Computed values

We ran r²SCAN on Y2MgGa3 (Fmmm) and found that its absorption of a small sphere in water (400 to 700 nm) is 13 μm²/μm³ and its absorption of a small sphere in water (700 to 1350 nm) is 5.9 μm²/μm³.

We ran r²SCAN on Mg4 Pd2 Y1 (P4_2/mnm, tetragonal) and found that its absorption of a small sphere in water (400 to 700 nm) is 28 μm²/μm³ and its absorption of a small sphere in water (700 to 1350 nm) is 2.8 μm²/μm³.

We ran r²SCAN on TiNbNiAu (P4mm) and found that its absorption of a small sphere in water (400 to 700 nm) is 10 μm²/μm³ and its absorption of a small sphere in water (700 to 1350 nm) is 3.6 μm²/μm³.

When Pd1 Ti1 V1 (P4/nmm, tetragonal) is calculated with r²SCAN, the absorption of a small sphere in water (400 to 700 nm) is 11 μm²/μm³ and the absorption of a small sphere in water (700 to 1350 nm) is 4.2 μm²/μm³.

When Ni1 Te4 Zr2 (Cm, monoclinic) is calculated with r²SCAN+rVV10, the absorption of a small sphere in water (400 to 700 nm) is 13 μm²/μm³ and the absorption of a small sphere in water (700 to 1350 nm) is 5.9 μm²/μm³.

We ran r²SCAN on Ga4 La2 Ni3 Rh1 (P-4m2, tetragonal) and found that its absorption of a small sphere in water (400 to 700 nm) is 20 μm²/μm³ and its absorption of a small sphere in water (700 to 1350 nm) is 5.7 μm²/μm³.

We ran r²SCAN on Ga2 Rh7 Sr3 (R-3m, rhombohedral) and found that its absorption of a small sphere in water (400 to 700 nm) is 19 μm²/μm³ and its absorption of a small sphere in water (700 to 1350 nm) is 3.7 μm²/μm³.

We ran r²SCAN on LaTiRh (P4/nmm) and found that its absorption of a small sphere in water (400 to 700 nm) is 13 μm²/μm³ and its absorption of a small sphere in water (700 to 1350 nm) is 5.6 μm²/μm³.

We ran r²SCAN on Au2 Sn1 Y1 (Fm-3m, cubic) and found that its absorption of a small sphere in water (400 to 700 nm) is 22 μm²/μm³ and its absorption of a small sphere in water (700 to 1350 nm) is 2.9 μm²/μm³.

We ran r²SCAN on Sr2Au3Ga6 (P-62m) and found that its absorption of a small sphere in water (400 to 700 nm) is 18 μm²/μm³ and its absorption of a small sphere in water (700 to 1350 nm) is 4.3 μm²/μm³.

We ran r²SCAN on Pd2AgBi (P4/mmm) and found that its absorption of a small sphere in water (400 to 700 nm) is 16 μm²/μm³ and its absorption of a small sphere in water (700 to 1350 nm) is 5.1 μm²/μm³.

We ran r²SCAN on Al1 C2 Ta4 Zn1 (P-6m2, hexagonal) and found that its absorption of a small sphere in water (400 to 700 nm) is 14 μm²/μm³ and its absorption of a small sphere in water (700 to 1350 nm) is 4.7 μm²/μm³.

We ran r²SCAN on Ir5 Rh1 Ti2 (Pbam, orthorhombic) and found that its absorption of a small sphere in water (400 to 700 nm) is 5.6 μm²/μm³ and its absorption of a small sphere in water (700 to 1350 nm) is 4.1 μm²/μm³.

We ran r²SCAN+rVV10 on Ba2Ga (I4/mmm) and found that its absorption of a small sphere in water (400 to 700 nm) is 35 μm²/μm³ and its absorption of a small sphere in water (700 to 1350 nm) is 8.8 μm²/μm³.

When In2 Mg3 Ni4 (P-3m1, trigonal) is calculated with r²SCAN, the absorption of a small sphere in water (400 to 700 nm) is 18 μm²/μm³ and the absorption of a small sphere in water (700 to 1350 nm) is 8.1 μm²/μm³.

When CaNiAl2 (Cmcm) is calculated with r²SCAN, the absorption of a small sphere in water (400 to 700 nm) is 20 μm²/μm³ and the absorption of a small sphere in water (700 to 1350 nm) is 7.2 μm²/μm³.

We ran r²SCAN on Al2 Ir2 Mg1 Ni1 Zr3 (Amm2, orthorhombic) and found that its absorption of a small sphere in water (400 to 700 nm) is 14 μm²/μm³ and its absorption of a small sphere in water (700 to 1350 nm) is 4.5 μm²/μm³.

When Ti4HgGaN2 (P-6m2) is calculated with r²SCAN, the absorption of a small sphere in water (400 to 700 nm) is 16 μm²/μm³ and the absorption of a small sphere in water (700 to 1350 nm) is 4.6 μm²/μm³.

We ran r²SCAN on Ge2 Ir3 Sn2 (C2/m, monoclinic) and found that its absorption of a small sphere in water (400 to 700 nm) is 16 μm²/μm³ and its absorption of a small sphere in water (700 to 1350 nm) is 6.2 μm²/μm³.

When Ru1 Sc2 Zn3 (P6_3/mmc, hexagonal) is calculated with r²SCAN, the absorption of a small sphere in water (400 to 700 nm) is 15 μm²/μm³ and the absorption of a small sphere in water (700 to 1350 nm) is 5.7 μm²/μm³.

When Ba1 Mg3 Rh2 (Cmcm, orthorhombic) is calculated with r²SCAN, the absorption of a small sphere in water (400 to 700 nm) is 26 μm²/μm³ and the absorption of a small sphere in water (700 to 1350 nm) is 6.0 μm²/μm³.

We ran r²SCAN on Ir1 Mo1 Zr2 (P4/mmm, tetragonal) and found that its absorption of a small sphere in water (400 to 700 nm) is 11 μm²/μm³ and its absorption of a small sphere in water (700 to 1350 nm) is 4.9 μm²/μm³.

When Hf1 Ni2 P4 Pd2 Zr2 (Pm, monoclinic) is calculated with r²SCAN, the absorption of a small sphere in water (400 to 700 nm) is 13 μm²/μm³ and the absorption of a small sphere in water (700 to 1350 nm) is 3.8 μm²/μm³.

When La1 Ni1 Sn2 Zn1 (P4/nmm, tetragonal) is calculated with r²SCAN, the absorption of a small sphere in water (400 to 700 nm) is 14 μm²/μm³ and the absorption of a small sphere in water (700 to 1350 nm) is 6.1 μm²/μm³.